First-principles data

V3MoO6 (R3) by PBEsol+U => elastic constant C11 308 GPa, elastic constant C12 150 GPa, elastic constant C13 170 GPa, elastic constant C33 321 GPa, elastic constant C44 36.2 GPa, elastic constant C14 -8.7 GPa
Ruddlesden–Popper Ba3Sn2O7, tin self-interstitial by r2SCAN with HSE06 band edges (remark: further charges may be stable) => free-to-bound emission linewidth at room temperature (hole capture in charge state +2) 0.60 eV
InAlSb2 (P-4m2), at 600 K by r2SCAN+rVV10 => cubic anharmonicity of the forces at classical thermal amplitudes as a percentage of the harmonic term 25, percentage contribution of four-phonon processes to the scattering of heat-carrying phonons 27, percentage of κ_lat carried by phonon coherences 1
trigonal Hg2 S5 Se1 Zn4 (P3m1, trigonal), mercury-site indium (site 1 of 2), 1 of 6 replaced by DFT (PBEsol) (remark: doubtful) => substitutional energy -0.03 eV
MgGeO3 ilmenite, oxygen vacancy by HSE06 hybrid DFT => E(+/2+) - E_VBM 3.24 eV, E_CBM - E(+/2+) 2.69 eV, E(0/+) - E_VBM 3.28 eV, E_CBM - E(0/+) 2.66 eV, E(-/0) - E_VBM 5.74 eV, E_CBM - E(-/0) 0.19 eV
tetragonal Co1 N1 Pt1 Sr2 (P4/mmm, tetragonal) by r2SCAN meta-GGA => magnetic moment 0.00 μB/atom
(11-21) hexagonal Au1 Ga5 Sc3 surface (P-62m, hexagonal), AuGa-terminated, with Sc beneath by r2SCAN meta-GGA => workfunction 4.42 eV
tetragonal Ba3 H1 N4 Re1 (I4/mcm, tetragonal) by r2SCAN meta-GGA => E_f -1.00 eV per atom
Sr2Pt4CuSn3 (P-4m2) by r2SCAN meta-GGA => ε′(633 nm) -5.6, imaginary dielectric function ε2(633 nm) 9.7
As2 Ni1 Ti6, (10-10)-oriented film, thickness ≈ 12 Å, indices referred to the ordered cell, Hf substituted for the outermost Ti by HSE06 hybrid DFT (remark: doubtful) => workfunction 3.58 eV
tetragonal N1 Nb1 O1 (I4_1md, tetragonal) by DFT (PBEsol) => softest optical mode frequency at q = 0 (negative if unstable) 86.83 cm-1, average lattice thermal conductivity at room temperature 8.839 W/(m K), phonon thermal conductivity perpendicular to the c-axis at room temperature 11.14 W/(m K), directionally averaged lattice thermal conductivity at room temperature without isotope scattering 8.841 W/(m K)
trigonal Ca1 Co1 F6 Zn1 (P-31c, trigonal) by r2SCAN+U => band gap pressure coefficient -5.9 meV/GPa, calculated band-gap deformation potential dE_g/d ln V 0.48 eV, calculated direct-gap volume deformation potential aV 0.52 eV, logarithmic derivative of the magnetic moment with respect to volume -0.01, bulk modulus (K) 81.5 GPa
orthorhombic As1 Se1 (P2_12_12_1, orthorhombic) by r2SCAN with spin–orbit coupling => valence-band spin splitting 0.00 meV, valence-band linear Rashba/Dresselhaus spin-splitting coefficient 0.06 eV Å, spin-splitting energy ΔE (CB) 31 meV
Al4N2PSb (Pm), +1.5% uniaxial strain along [001], other dimensions held by HSE12 => electronic density of states near the Fermi level (within about 0.2 eV) 0.092 states/eV per atom
orthorhombic O7 P1 Te2 (Pca2_1, orthorhombic) by r2SCAN meta-GGA => E_f -1.39 eV per atom
F-43m CuI(110) on P-4m2 AlInAs2(112) [zincblende (110)], fit 2 by HSE06 hybrid DFT (remark: not checked against measurements) => valence band offset ΔEv (positive if lower in the substrate) -0.11 eV, conduction band offset ΔEc (positive if lower in the substrate) 1.02 eV
monoclinic C1 Ti1 V1 (P2_1/m, monoclinic) by HSE06 hybrid DFT => softest optical mode frequency at q = 0 (negative if unstable) 202.4 cm-1
KAgF4 (I4/mcm) by r2SCAN meta-GGA => hull distance 0.0 meV atom⁻¹, energy of cohesion 3.13 eV per atom, density 3.75 g/cm³ [experiment: density 3.81 g/cm³ (KBrF4 type, powder, X-ray density)]
Y2Ru3RhSi4 (P-4m2) by r2SCAN meta-GGA => reflectance at 450 nm 42 %, reflectance at 550 nm 47 %, reflectance at 633 nm 48 %, reflectance at 650 nm 47 %
hexagonal Ge1 O9 Rb2 Si3 (P6_3/m, hexagonal) by r2SCAN meta-GGA => phonon cutoff frequency 1181 cm-1, centroid of the phonon DOS 460 cm-1, θD (from mean phonon frequency) 882 K, width of the largest phonon bandgap 171 cm-1, E_ZPE 85.5 meV atom⁻¹, cv at 298 K 0.534 J g⁻¹ K⁻¹
rhombohedral Mg1 Ni4 O8 (R-3m, rhombohedral), temperature: 300, mass of: Mg, mass: 58.7 by Boltzmann equation in r2SCAN+U, with Mg's mass set to 58.7 (remark: without scattering by spins) => directionally averaged κL at room temperature from the r2SCAN+U phonon BTE with one element's mass altered 26.95 W/(m K), lattice thermal conductivity along the most conductive direction at room temperature from the Boltzmann transport equation (r2SCAN+U, atomic mass of one element changed) 34.58 W/(m K), smallest principal value of the lattice thermal conductivity tensor at room temperature from the Boltzmann transport equation with r²SCAN+U and a modified mass for one element 11.70 W/(m K), ratio of highest to lowest directional lattice thermal conductivity at room temperature from the Boltzmann transport equation with r2SCAN+U and a modified atomic mass for one element 2.96, directionally averaged lattice thermal conductivity of the isotopically pure crystal at room temperature from the Boltzmann transport equation using r²SCAN+U, with an altered atomic mass for one element 28.16 W/(m K), κ_lat(300 K) along the a axis from the BTE with r2SCAN+U force constants and mass substitution on one element 34.58 W/(m K)
hexagonal Ga6 Rh4 Sr1 (P-6m2, hexagonal) by r2SCAN meta-GGA => Fermi-level density of states 0.47 per eV per atom
La4PdSe3 (P2/c) by r2SCAN+rVV10 => electron occupation of the 5d subshell per lanthanum atom 2.1, normalized first moment of the occupied La 5d projected density of states about EF -2.74 eV, electron occupation of the 4f subshell per lanthanum atom 0.2, normalized first moment of the occupied La 4f projected density of states about EF -2.63 eV, electron occupation of the 4d subshell per palladium atom 9.2, normalized first moment of the occupied Pd 4d projected density of states about EF -3.46 eV
BiSeI (P-3m1) by rev-vdW-DF2 => density 6.67 g/cm³, energy relative to the most stable decomposition products -15 meV atom⁻¹ [experiment: BiSeI (Pnma): density 7.16 g/cm³ (298 K, X-ray)]